First-principles data

We ran r2SCAN+rVV10 with HSE06 band edges on fluorine at the selenium position in MoSeS in P-6m2 (defect formation energy minimized over growth conditions) (remark: further charges may be stable) and found that its formation energy with Fermi level at valence band top (charge +1) is 0.41 eV and its formation energy with Fermi level at valence band top (charge -1) is 2.87 eV.
When V on Zn's site in wurtzite ZnO in P63mc (in the growth that favours it most) is calculated with r2SCAN with HSE06 band edges (remark: further charges may be stable), the formation energy with Fermi level at valence band top (charge +3) is -4.38 eV and the formation energy with Fermi level at valence band top (charge +2) is -3.36 eV.
When a bismuth-site vacancy in La4Bi2S9 in Pnma (4c site (0.43, 0.25, 0.44), most favorable growth conditions for this defect) is calculated with r2SCAN+rVV10 with HSE06 band edges (remark: further charges may be stable), the formation energy with Fermi level at valence band top (charge +1) is 1.40 eV, the formation energy with Fermi level at valence band top (charge -1) is 2.80 eV, the formation energy with Fermi level at valence band top (charge -2) is 3.94 eV and the formation energy with Fermi level at valence band top (charge -3) is 4.71 eV.
We ran r2SCAN with HSE06 band edges on Cu vacancy in kesterite Cu2ZnSnSe4 in I-4 (site 2a at 0 0 0, in the growth that favours it most) and found that its formation energy with Fermi level at valence band top (charge 0) is 0.71 eV and its formation energy with Fermi level at valence band top (charge -1) is 0.73 eV.
When magnesium at the copper position in CuZnGaSe3 in Cm (defect formation energy minimized over growth conditions) is calculated with r2SCAN with HSE06 band edges, the formation energy with Fermi level at valence band top (charge +1) is -0.21 eV and the formation energy with Fermi level at valence band top (charge 0) is 0.97 eV.
When a gallium-on-aluminum antisite defect in GaAlTe3 in Cc (defect formation energy minimized over growth conditions) is calculated with r2SCAN+rVV10 with HSE06 band edges, the formation energy with Fermi level at valence band top (charge 0) is -0.01 eV, the formation energy with Fermi level at valence band top (charge -1) is 2.05 eV and the formation energy with Fermi level at valence band top (charge -2) is 3.29 eV.
When interstitial S in Y2ZnS4 in Pnma (in the growth that favours it most) is calculated with r2SCAN with HSE06 band edges (remark: further charges may be stable), the formation energy with Fermi level at valence band top (charge +4) is -0.51 eV, the formation energy with Fermi level at valence band top (charge +3) is -0.30 eV, the formation energy with Fermi level at valence band top (charge +2) is -0.09 eV, the formation energy with Fermi level at valence band top (charge +1) is 0.39 eV, the formation energy with Fermi level at valence band top (charge 0) is 0.85 eV and the formation energy with Fermi level at valence band top (charge -2) is 5.19 eV.
We ran r2SCAN+rVV10 with HSE06 band edges on Al on Si's site in Ge2SiS4 in P21/c (in the growth that favours it most) and found that its formation energy with Fermi level at valence band top (charge +1) is 0.92 eV, its formation energy with Fermi level at valence band top (charge 0) is 1.04 eV and its formation energy with Fermi level at valence band top (charge -1) is 1.72 eV.